Computed values

compound & space group & system & method & result \\
\hline
ordered Mg$_{2}$Si$_{0.25}$Ge$_{0.75}$ & Pm$\bar{3}$m, cubic & - & DFT-r2SCAN & hole effective mass m$_{h}$* harmonically averaged over directions 0.212 m₀; mixing energy relative to Mg$_{2}$Si and Mg$_{2}$Ge in the Fm$\bar{3}$m structure -0.003 meV per atom \\
GeCP2H5I3 & Amm2 & on the lattice of SnCP2H5I3 & LAK & hole effective mass m$_{h}$* harmonically averaged over directions 0.843 m₀ \\